DFT (r2SCAN) run on D022 TaAl3 finished: phonon contribution to the entropy (T = 50 K) = 4.0 J/(mol K), phonon contribution to the entropy (T = 100 K) = 20.8 J/(mol K), phonon contribution to the entropy (T = 200 K) = 61.2 J/(mol K), phonon contribution to the entropy (T = 298 K) = 93.6 J/(mol K), phonon contribution to the entropy (T = 600 K) = 158.4 J/(mol K), phonon contribution to the entropy (T = 1000 K) = 208.4 J/(mol K)
DFT (r2SCAN) run on tetragonal GdRh2In in P4/mmm, tetragonal finished: energy above the hull (EAH) = 0.0 meV per atom, cohesive energy per atom = 5.09 eV atom⁻¹, DOS at EF = 0.18 per eV per atom, γ_band = 1.68 mJ/(mol K²), crystal density = 10.95 g cm⁻³
r²SCAN+U run on monoclinic SrY3Fe4O12 in Pm, monoclinic finished: energy above the hull (EAH) = 27 meV per atom, DOS at EF = 0.14 per eV per atom, γ_band = 6.8 mJ/(mol K²), crystal density = 5.62 g cm⁻³
a learned potential, harmonic, at constant volume, without any electrons' part, on a structure that the potential relaxed and DFT didn't run on rhombohedral Co3Be2Ge2 in R-3m, rhombohedral finished: harmonic heat capacity at 298 K by a learned potential = 149.1 J/(mol K)
DFT (r2SCAN) run on tetragonal Nb2Pt9Ga in P4/mmm, tetragonal finished: energy above the hull (EAH) = 51 meV per atom, cohesive energy per atom = 6.17 eV atom⁻¹, DOS at EF = 0.64 per eV per atom, γ_band = 18.0 mJ/(mol K²), crystal density = 17.99 g cm⁻³, spin-orbit-corrected formation energy per atom = -0.574 eV atom⁻¹
PET-OMAD-S (machine-learned potential) run on GaAl5P3Sb3 in Pmm2 finished: minimum optical phonon frequency ω_min at the Γ point (imaginary modes negative) = 45.01 cm-1, linear CTE α_avg (300 K) = 3.260 10⁻⁶/K, Grüneisen parameter at room temperature = 0.412, Cp at room temperature = 265.1 J/(mol K), S_298.15 = 350.2 J/(mol K)
r²SCAN+rVV10 run on monoclinic Y3PdTe2 in C2/m, monoclinic finished: energy above the hull (EAH) = 44 meV per atom, cohesive energy per atom = 5.06 eV atom⁻¹, DOS at EF = 0.56 per eV per atom, γ_band = 7.86 mJ/(mol K²), crystal density = 6.28 g cm⁻³, spin-orbit-corrected formation energy per atom = -1.304 eV atom⁻¹
DFT (r2SCAN) run on tetragonal Y2HfPt9 in P4/mmm, tetragonal finished: energy above the hull (EAH) = 1 meV per atom, cohesive energy per atom = 6.58 eV atom⁻¹, DOS at EF = 0.52 per eV per atom, γ_band = 14.6 mJ/(mol K²), crystal density = 17.39 g cm⁻³, spin-orbit-corrected formation energy per atom = -1.059 eV atom⁻¹
r²SCAN+rVV10 run on monoclinic Na3Cr2PaTe6 in C2/m, monoclinic finished: energy above the hull (EAH) = 40 meV per atom, cohesive energy per atom = 3.59 eV atom⁻¹, DOS at EF = 0.30 per eV per atom, γ_band = 8.5 mJ/(mol K²), crystal density = 5.75 g cm⁻³, spin-orbit-corrected formation energy per atom = -0.859 eV atom⁻¹
PBEsol+DMFT run on rhombohedral V5C3P2 in R-3m, rhombohedral, in the Ti5C3P2 lattice finished: electronic specific-heat coefficient γ = 23.56 mJ/(mol K²)
PBEsol+DMFT run on CaTi2Ir3 in P4/mmm finished: electronic specific-heat coefficient γ = 7.218 mJ/(mol K²)
DFT (r2SCAN) run on tetragonal RuRhPt2 in P4/mmm, tetragonal finished: minimum optical phonon frequency ω_min at the Γ point (imaginary modes negative) = 126.3 cm-1, linear CTE α_avg (300 K) = 8.468 10⁻⁶/K, Grüneisen parameter at room temperature = 2.597, Cp at room temperature = 101.56 J/(mol K), S_298.15 = 144.72 J/(mol K)
DFT (r2SCAN) run on hexagonal YIr3B2 in P6/mmm, hexagonal finished: phonon contribution to the entropy (T = 50 K) = 23.4 J/(mol K), phonon contribution to the entropy (T = 100 K) = 66.0 J/(mol K), phonon contribution to the entropy (T = 200 K) = 133.2 J/(mol K), phonon contribution to the entropy (T = 298 K) = 182.4 J/(mol K), phonon contribution to the entropy (T = 600 K) = 278.4 J/(mol K), phonon contribution to the entropy (T = 1000 K) = 352.8 J/(mol K)
r²SCAN+rVV10 run on amorphous Ge27Se73 (remark: a learned potential made the glass) finished: lattice vibrational entropy at room temperature = 4.83 k_B per atom, zero-point energy = 28.5 meV per atom
PBEsol+DMFT run on tetragonal TiMnSb in P4/nmm, tetragonal, (001) facet, 12.1 Å thin film (remark: doubtful: the k-mesh, or the interpolation on it, may be too coarse) finished: electronic specific-heat coefficient γ = 3.960 mJ/(mol K²)
DFT (PBEsol) run on trigonal Ga2BAs3 in P3m1, trigonal finished: S_298.15 = 168.90 J/(mol K)
DFT (r2SCAN) run on orthorhombic HfAu3 in Pmmn, orthorhombic finished: phonon contribution to the entropy (T = 50 K) = 32.4 J/(mol K), phonon contribution to the entropy (T = 100 K) = 82.0 J/(mol K), phonon contribution to the entropy (T = 200 K) = 145.2 J/(mol K), phonon contribution to the entropy (T = 298 K) = 184.0 J/(mol K), phonon contribution to the entropy (T = 600 K) = 253.2 J/(mol K), phonon contribution to the entropy (T = 1000 K) = 304.0 J/(mol K)
PBEsol+DMFT run on monoclinic Hf3Ta2Co2 in C2/m, monoclinic finished: electronic specific-heat coefficient γ = 15.813 mJ/(mol K²)
DFT (r2SCAN) run on tetragonal Y2RhPt9 in P4/mmm, tetragonal finished: energy above the hull (EAH) = 61 meV per atom, cohesive energy per atom = 6.07 eV atom⁻¹, DOS at EF = 0.84 per eV per atom, γ_band = 23.8 mJ/(mol K²), crystal density = 17.06 g cm⁻³, spin-orbit-corrected formation energy per atom = -0.639 eV atom⁻¹
PBEsol+DMFT run on BaFeRhP2 in I-4m2 finished: electronic specific-heat coefficient γ = 5.570 mJ/(mol K²)
PBEsol+DMFT run on corundum-type V2O3 in R-3c finished: electronic specific-heat coefficient γ = 77.25 mJ/(mol K²)
DFT (r2SCAN) run on rhombohedral Y3MnCo8 in R3m, rhombohedral finished: energy above the hull (EAH) = 52 meV per atom, cohesive energy per atom = 4.55 eV atom⁻¹, DOS at EF = 0.82 per eV per atom, γ_band = 23.3 mJ/(mol K²), crystal density = 7.44 g cm⁻³
PBEsol+DMFT run on tetragonal PdB in I41/amd, tetragonal finished: electronic specific-heat coefficient γ = 1.314 mJ/(mol K²)
PBEsol+DMFT run on Ti3Se5Te in R3 finished: electronic specific-heat coefficient γ = 5.949 mJ/(mol K²)